Calculated properties

Task: estimate the DFT-r2SCAN result for Au$_{8}$InSb$_{4}$ [P-1].
Answer: EFG V$_{zz}$ (In) -14.8 ×10²¹ V/m², asymmetry parameter η of the In EFG tensor 0.64, In quadrupolar coupling magnitude 275 MHz and highest-frequency In NQR line 44.4 MHz

Q: What does DFT-r2SCAN give for La2CrN3 [Immm]?
A: The EFG V$_{zz}$ (La) is 3.31 ×10²¹ V/m², the asymmetry parameter η of the La EFG tensor is 0.53, the La quadrupolar coupling magnitude is 16.5 MHz, the highest-frequency La NQR line is 3.43 MHz, the EFG V$_{zz}$ (Cr) is 10.1 ×10²¹ V/m² and the asymmetry parameter η of the Cr EFG tensor is 0.49.

Q: What does DFT-r2SCAN give for Nb$_{5}$SnB$_{2}$ [I4/mcm]?
A: The EFG V$_{zz}$ (Sn) is 4.62 ×10²¹ V/m², the asymmetry parameter η of the Sn EFG tensor is 0.00, the EFG V$_{zz}$ (B) is 0.77 ×10²¹ V/m², the asymmetry parameter η of the B EFG tensor is 0.02, the B quadrupolar coupling magnitude is 0.753 MHz and the highest-frequency B NQR line is 0.376 MHz.

Q: What does DFT-r2SCAN give for Ba$_{3}$Pb$_{2}$BiO$_{9}$ [P-1]?
A: The EFG V$_{zz}$ (Bi) is -1.03 ×10²¹ V/m², the asymmetry parameter η of the Bi EFG tensor is 0.95, the Bi quadrupolar coupling magnitude is 10.5 MHz and the highest-frequency Bi NQR line is 1.62 MHz.

Task: estimate the r²SCAN+rVV10 result for K$_{2}$InAs$_{2}$ [C2/m].
Answer: EFG V$_{zz}$ (In) -3.20 ×10²¹ V/m², asymmetry parameter η of the In EFG tensor 0.91, In quadrupolar coupling magnitude 59.7 MHz and highest-frequency In NQR line 9.24 MHz

Task: estimate the r²SCAN+U result for SrInMoF6 [P-31c].
Answer: EFG V$_{zz}$ (F) 7.00 ×10²¹ V/m² and asymmetry parameter η of the F EFG tensor 0.28

Task: estimate the r²SCAN+U result for PuOBr [P4/nmm].
Answer: EFG V$_{zz}$ (O) -0.96 ×10²¹ V/m², asymmetry parameter η of the O EFG tensor 0.05, O quadrupolar coupling magnitude 0.594 MHz, highest-frequency O NQR line 0.178 MHz, EFG V$_{zz}$ (Br) -5.92 ×10²¹ V/m² and asymmetry parameter η of the Br EFG tensor 0.25

Task: estimate the r²SCAN+rVV10 result for C8H16N4S2 [C2/c].
Answer: EFG V$_{zz}$ (S) -19.1 ×10²¹ V/m², asymmetry parameter η of the S EFG tensor 0.87, S quadrupolar coupling magnitude 32.0 MHz and highest-frequency S NQR line 17.9 MHz

Q: What does DFT-r2SCAN give for Mg$_{5}$ZnN$_{4}$ [Pmmn]?
A: The EFG V$_{zz}$ (Zn) is -2.32 ×10²¹ V/m², the asymmetry parameter η of the Zn EFG tensor is 0.85, the Zn quadrupolar coupling magnitude is 6.83 MHz and the highest-frequency Zn NQR line is 1.85 MHz.

Task: estimate the DFT-r2SCAN result for Mg$_{4}$NiAu$_{2}$ [R-3m].
Answer: EFG V$_{zz}$ (Ni) 0.35 ×10²¹ V/m², asymmetry parameter η of the Ni EFG tensor 0.00, Ni quadrupolar coupling magnitude 1.35 MHz and highest-frequency Ni NQR line 0.677 MHz

Q: What does DFT-r2SCAN give for SrCu5Zn7 [Imm2]?
A: The EFG V$_{zz}$ (Sr) is 4.59 ×10²¹ V/m², the asymmetry parameter η of the Sr EFG tensor is 0.02, the Sr quadrupolar coupling magnitude is 33.9 MHz and the highest-frequency Sr NQR line is 5.64 MHz.

Q: What does DFT-r2SCAN give for RhRuSe4 [P21/c]?
A: The EFG V$_{zz}$ (Rh) is -3.22 ×10²¹ V/m², the asymmetry parameter η of the Rh EFG tensor is 0.27, the EFG V$_{zz}$ (Ru) is -4.54 ×10²¹ V/m², the asymmetry parameter η of the Ru EFG tensor is 0.22, the Ru quadrupolar coupling magnitude is 50.5 MHz and the highest-frequency Ru NQR line is 15.0 MHz.

Task: estimate the DFT-r2SCAN result for Ti2RhCu [I4/mmm].
Answer: EFG V$_{zz}$ (Ti) -1.45 ×10²¹ V/m², asymmetry parameter η of the Ti EFG tensor 0.91, Ti quadrupolar coupling magnitude 8.65 MHz, highest-frequency Ti NQR line 1.69 MHz, EFG V$_{zz}$ (Rh) 3.70 ×10²¹ V/m² and asymmetry parameter η of the Rh EFG tensor 0.00

Task: estimate the DFT-r2SCAN result for Ba$_{6}$RhPdAu$_{2}$ [R3].
Answer: EFG V$_{zz}$ (Pd) -0.38 ×10²¹ V/m², asymmetry parameter η of the Pd EFG tensor 0.00, Pd quadrupolar coupling magnitude 6.13 MHz and highest-frequency Pd NQR line 1.84 MHz

Task: estimate the DFT-r2SCAN result for BaPdZnIn [R3m].
Answer: EFG V$_{zz}$ (Ba) -12.8 ×10²¹ V/m², asymmetry parameter η of the Ba EFG tensor 0.00, Ba quadrupolar coupling magnitude 73.1 MHz, highest-frequency Ba NQR line 36.6 MHz, EFG V$_{zz}$ (Pd) 10.0 ×10²¹ V/m² and asymmetry parameter η of the Pd EFG tensor 0.00

Q: What does r²SCAN+rVV10 give for RbTlSr$_{2}$I$_{6}$ [R3]?
A: The EFG V$_{zz}$ (Rb) is 1.84 ×10²¹ V/m², the asymmetry parameter η of the Rb EFG tensor is 0.00, the Rb quadrupolar coupling magnitude is 5.93 MHz, the highest-frequency Rb NQR line is 2.97 MHz, the EFG V$_{zz}$ (Tl) is 2.61 ×10²¹ V/m² and the asymmetry parameter η of the Tl EFG tensor is 0.00.

Task: estimate the r²SCAN+rVV10 result for CsLi2AcSb2 [P-3m1].
Answer: EFG V$_{zz}$ (Cs) -9.60 ×10²¹ V/m², asymmetry parameter η of the Cs EFG tensor 0.00, Cs quadrupolar coupling magnitude 0.796 MHz, highest-frequency Cs NQR line 0.171 MHz, EFG V$_{zz}$ (Li) 0.27 ×10²¹ V/m² and asymmetry parameter η of the Li EFG tensor 0.00

Q: What does DFT-r2SCAN give for Ca$_{2}$Pt$_{6}$Ge [C2/m]?
A: The EFG V$_{zz}$ (Ca) is 0.88 ×10²¹ V/m², the asymmetry parameter η of the Ca EFG tensor is 0.07, the Ca quadrupolar coupling magnitude is 0.864 MHz, the highest-frequency Ca NQR line is 0.185 MHz, the EFG V$_{zz}$ (Ge) is -8.59 ×10²¹ V/m² and the asymmetry parameter η of the Ge EFG tensor is 0.22.

Q: What does DFT-r2SCAN give for double perovskite Ba$_{2}$TmSbO$_{6}$?
A: The EFG V$_{zz}$ (Ba) is 0.00 ×10²¹ V/m², the EFG V$_{zz}$ (Tm) is 0.00 ×10²¹ V/m², the EFG V$_{zz}$ (Sb) is 0.00 ×10²¹ V/m², the EFG V$_{zz}$ (O) is 6.81 ×10²¹ V/m², the asymmetry parameter η of the O EFG tensor is 0.00 and the O quadrupolar coupling magnitude is 4.21 MHz.

Q: What does DFT-r2SCAN give for NaSi$_{2}$N$_{3}$ [Cmc2$_{1}$]?
A: The EFG V$_{zz}$ (Na) is 0.75 ×10²¹ V/m², the asymmetry parameter η of the Na EFG tensor is 0.07, the Na quadrupolar coupling magnitude is 1.88 MHz, the highest-frequency Na NQR line is 0.942 MHz, the EFG V$_{zz}$ (Si) is -3.08 ×10²¹ V/m² and the asymmetry parameter η of the Si EFG tensor is 0.14.

Task: estimate the r²SCAN+rVV10 result for CsEuPSe$_{4}$ [P2$_{1}$/m].
Answer: EFG V$_{zz}$ (Cs) 6.08 ×10²¹ V/m², asymmetry parameter η of the Cs EFG tensor 0.88, Cs quadrupolar coupling magnitude 0.504 MHz, highest-frequency Cs NQR line 0.099 MHz, EFG V$_{zz}$ (Eu) -7.82 ×10²¹ V/m² and asymmetry parameter η of the Eu EFG tensor 0.41

Q: What does DFT-r2SCAN give for Mg$_{2}$Pt$_{4}$Cu$_{2}$B [I4/mmm]?
A: The EFG V$_{zz}$ (B) is 1.06 ×10²¹ V/m², the asymmetry parameter η of the B EFG tensor is 0.00, the B quadrupolar coupling magnitude is 1.04 MHz and the highest-frequency B NQR line is 0.520 MHz.

Q: What does DFT-r2SCAN give for Ta$_{5}$MnRu$_{4}$ [P4/mmm]?
A: The EFG V$_{zz}$ (Mn) is 0.66 ×10²¹ V/m², the asymmetry parameter η of the Mn EFG tensor is 0.00, the Mn quadrupolar coupling magnitude is 5.27 MHz and the highest-frequency Mn NQR line is 1.58 MHz.

Q: What does DFT-r2SCAN give for Mg2Rh2Zn [P4/mbm]?
A: The EFG V$_{zz}$ (Zn) is 11.4 ×10²¹ V/m², the asymmetry parameter η of the Zn EFG tensor is 0.00, the Zn quadrupolar coupling magnitude is 33.7 MHz and the highest-frequency Zn NQR line is 10.1 MHz.